Simulation summary

compound	space group	method	result
monoclinic Cs$_2$Th$_2$SnTe$_6$	C2/m, No. 12	r²SCAN+rVV10	electric field gradient V$_{zz}$ at Cs -7.17 ×10²¹ V/m²; η$_Q$(Cs) 0.17; Cs NQCC (absolute value) 0.595 MHz; Cs NQR frequency ν$_{NQR}$ (highest line) 0.127 MHz; electric field gradient V$_{zz}$ at Th 4.85 ×10²¹ V/m²; η$_Q$(Th) 0.08
monoclinic Cu$_2$WO$_5$	C2/m, No. 12	r2SCAN meta-GGA	electric field gradient V$_{zz}$ at W -7.80 ×10²¹ V/m²; η$_Q$(W) 0.23
trigonal Zr$_3$NbAl$_2$C$_2$	P3m1, No. 156	r2SCAN meta-GGA	electric field gradient V$_{zz}$ at Nb -0.55 ×10²¹ V/m²; η$_Q$(Nb) 0.00; Nb NQCC (absolute value) 4.24 MHz; Nb NQR frequency ν$_{NQR}$ (highest line) 0.706 MHz
orthorhombic CsYZnTe$_3$	Cmcm, No. 63	r²SCAN+rVV10	electric field gradient V$_{zz}$ at Zn -2.71 ×10²¹ V/m²; η$_Q$(Zn) 0.53; Zn NQCC (absolute value) 8.00 MHz; Zn NQR frequency ν$_{NQR}$ (highest line) 2.29 MHz
triclinic C$_{10}$H$_{18}$O$_{10}$Sr	P-1, No. 2	r²SCAN+rVV10	electric field gradient V$_{zz}$ at Sr -4.09 ×10²¹ V/m²; η$_Q$(Sr) 0.46; Sr NQCC (absolute value) 30.1 MHz; Sr NQR frequency ν$_{NQR}$ (highest line) 4.94 MHz
tetragonal Ru$_5$InSi$_4$	P4/mmm, No. 123	r2SCAN meta-GGA	electric field gradient V$_{zz}$ at In -2.45 ×10²¹ V/m²; η$_Q$(In) 0.00; In NQCC (absolute value) 45.8 MHz; In NQR frequency ν$_{NQR}$ (highest line) 7.63 MHz
tetragonal K$_2$MnCl$_2$F$_2$	I4/mmm, No. 139	r²SCAN+U	electric field gradient V$_{zz}$ at K 1.03 ×10²¹ V/m²; η$_Q$(K) 0.00; K NQCC (absolute value) 1.50 MHz; K NQR frequency ν$_{NQR}$ (highest line) 0.749 MHz; electric field gradient V$_{zz}$ at Mn -0.187 ×10²¹ V/m²; η$_Q$(Mn) 0.00
monoclinic RbMgMnCl$_6$	C2, No. 5	r²SCAN+U+rVV10	electric field gradient V$_{zz}$ at Rb -3.54 ×10²¹ V/m²; η$_Q$(Rb) 0.25; Rb NQCC (absolute value) 11.4 MHz; Rb NQR frequency ν$_{NQR}$ (highest line) 5.77 MHz; electric field gradient V$_{zz}$ at Mg 0.73 ×10²¹ V/m²; η$_Q$(Mg) 0.88
tetragonal YbRhIn$_5$	P4/mmm, No. 123	r2SCAN meta-GGA	electric field gradient V$_{zz}$ at Rh -0.83 ×10²¹ V/m²; η$_Q$(Rh) 0.00
monoclinic Sr$_2$In$_2$Bi$_2$P	C2/m, No. 12	r²SCAN+rVV10	electric field gradient V$_{zz}$ at P 8.32 ×10²¹ V/m²; η$_Q$(P) 0.09
HfSiAs	P4/nmm	r2SCAN meta-GGA	electric field gradient V$_{zz}$ at As 6.85 ×10²¹ V/m²; η$_Q$(As) 0.00; As NQCC (absolute value) 51.5 MHz; As NQR frequency ν$_{NQR}$ (highest line) 25.8 MHz
CaY3Ag2	Pmc21	r2SCAN meta-GGA	electric field gradient V$_{zz}$ at Ca -0.26 ×10²¹ V/m²; η$_Q$(Ca) 0.91; Ca NQCC (absolute value) 0.261 MHz; Ca NQR frequency ν$_{NQR}$ (highest line) 0.051 MHz
CsAgWS4	P21/m	r²SCAN+rVV10	electric field gradient V$_{zz}$ at Cs -0.85 ×10²¹ V/m²; η$_Q$(Cs) 0.25; Cs NQCC (absolute value) 0.071 MHz; Cs NQR frequency ν$_{NQR}$ (highest line) 0.015 MHz; electric field gradient V$_{zz}$ at Ag -6.44 ×10²¹ V/m²; η$_Q$(Ag) 0.01
Cs2TaCl4F2	C2/m	r²SCAN+rVV10	electric field gradient V$_{zz}$ at Cs -2.30 ×10²¹ V/m²; η$_Q$(Cs) 0.24; Cs NQCC (absolute value) 0.191 MHz; Cs NQR frequency ν$_{NQR}$ (highest line) 0.041 MHz; electric field gradient V$_{zz}$ at Ta -16.0 ×10²¹ V/m²; η$_Q$(Ta) 0.05
rubidium thallium silver bromide Rb2TlAgBr6	P21/c	r²SCAN+rVV10	electric field gradient V$_{zz}$ at Ag -1.93 ×10²¹ V/m²; η$_Q$(Ag) 0.60
monoclinic C$_3$H$_9$Al$_3$NO$_{14}$P$_3$	Cc, No. 9	r²SCAN+rVV10	electric field gradient V$_{zz}$ at N -6.55 ×10²¹ V/m²; η$_Q$(N) 0.06; N NQCC (absolute value) 3.24 MHz; N NQR frequency ν$_{NQR}$ (highest line) 2.48 MHz